[LDA] Pt2TiSSe5 in #156, +1% biaxial strain in the (0001) plane: density of states within about 0.2 eV of the Fermi level = 0.236 states/eV per atom
[LDA] PbGeTe4 in #97: density of states within about 0.2 eV of the Fermi level = 0.237 states/eV per atom
[PBEsol] WRuNi2 in I-4m2: density of states within about 0.2 eV of the Fermi level = 0.887 states/eV per atom, mean Fermi velocity = 2.777 10⁵ m/s, shear modulus (Hill average) = 117.8 GPa, Young's modulus (Hill average) = 311.6 GPa, elastic constant C11 = 372.3 GPa, elastic constant C12 = 252.5 GPa
[PBEsol] lanthanum manganese palladium antimonide (LaMnPdSb2) in #129: density of states within about 0.2 eV of the Fermi level = 0.657 states/eV per atom, spin polarisation near the Fermi level = -28.55 %, largest spin moment on one atom = 2.472 μB
[r2SCAN] CdSn in Pm-3m: density of states within about 0.2 eV of the Fermi level = 0.465 states/eV per atom, mean Fermi velocity = 12.87 10⁵ m/s
[rMS-RPBEl] hafnium rhodium phosphide (HfRh2P2) in #164: density of states within about 0.2 eV of the Fermi level = 0.457 states/eV per atom
[PBEsol+SOC] Pd3Zn intermetallic in #221 (remark: doubtful): density of states within about 0.2 eV of the Fermi level = 1.055 states/eV per atom
[PBEsol] titanium zirconium carbide (Ti2ZrC3) in #71, on the lattice of Ti2VC3: density of states within about 0.2 eV of the Fermi level = 0.136 states/eV per atom, Drude plasma energy (mean over directions) = 3.642 eV, resistivity times mean free path, ρλ (mean over directions) = 24.48 10⁻¹⁶ Ω m²
[PBEsol] palladium nickel boride (PdNi2B) in #63, +0.5% biaxial strain in the (001) plane: density of states within about 0.2 eV of the Fermi level = 0.639 states/eV per atom, energy relative to the unstrained cell = 0.373 meV/atom, mean in-plane stress, positive in tension = 1.109 GPa
[HSE06] IrCoAl2 intermetallic in #225: density of states within about 0.2 eV of the Fermi level = 0.235 states/eV per atom, mean Fermi velocity = 4.194 10⁵ m/s
[MS2] W5Fe intermetallic in #123: density of states within about 0.2 eV of the Fermi level = 0.497 states/eV per atom, spin polarisation near the Fermi level = -1.42 %, largest spin moment on one atom = 1.869 μB
[PBEsol] LaCo3Pd2 intermetallic in #65, -1% uniaxial strain along [010]: density of states within about 0.2 eV of the Fermi level = 1.006 states/eV per atom, spin polarisation near the Fermi level = -64.86 %, largest spin moment on one atom = 1.575 μB, energy relative to the unstrained cell = 0.873 meV/atom, uniaxial stress, positive in tension = -1.675 GPa
[r2SCAN] Mn2CuPdNi2 intermetallic in #123, at 4 GPa: density of states within about 0.2 eV of the Fermi level = 0.336 states/eV per atom, spin polarisation near the Fermi level = -13.89 %, largest spin moment on one atom = 3.895 μB
[mBEEF] rubidium nickel hydride (Rb3NiH6) in #225: density of states within about 0.2 eV of the Fermi level = 0.364 states/eV per atom
[LDA] cadmium germanide (CdGe2) in #166: density of states within about 0.2 eV of the Fermi level = 0.339 states/eV per atom, mean Fermi velocity = 9.904 10⁵ m/s
[r2SCAN+D3(BJ)-ATM] C15 V2Ta, -1.6% biaxial strain in the (111) plane: density of states within about 0.2 eV of the Fermi level = 1.349 states/eV per atom, energy relative to the unstrained cell = 3.664 meV/atom, mean in-plane stress, positive in tension = -3.581 GPa